{"formula": "Y5NiTe4", "sg": "No. 87", "xc": "vdW-DF3-opt2", "volume of the unit cell (20 atoms) [Å³]": 550.8, "volume per atom [Å³]": 27.54}
{"formula": "Pd2Be", "sg": "No. 139", "xc": "DFT (r2SCAN)", "volume of the unit cell [Å³]": 74.22, "number of atoms in the cell": 6}
{"formula": "AsGa3N4", "sg": "No. 160", "xc": "hybrid DFT (HSE06)", "volume of the unit cell (hexagonal axes, Z = 3) [Å³]": 298.4}
{"formula": "NbCo4Al3", "sg": "No. 123", "xc": "HISS", "volume of the unit cell [Å³]": 92.43, "number of atoms in the cell": 8}
{"formula": "LaFe2Si2", "sg": "No. 139", "xc": "SevenNet-l3i5 (machine-learned potential)", "volume of the unit cell (Z = 2) [Å³]": 162.9}
{"formula": "LaSbTe3", "sg": "No. 11", "xc": "MACE-MPA-0 (machine-learned potential)", "volume of the unit cell [Å³]": 337.8, "number of atoms in the cell": 10}
{"formula": "CdIn2SnO6", "sg": "P-6m2", "xc": "MACE-MPA-0 (machine-learned potential)", "volume of the unit cell [Å³]": 144.4, "number of atoms in the cell": 10}
{"formula": "Sb3AsN4O4", "sg": "No. 1", "xc": "hybrid DFT (HSE06)", "volume of the unit cell [Å³]": 230.1, "number of formula units Z": 1}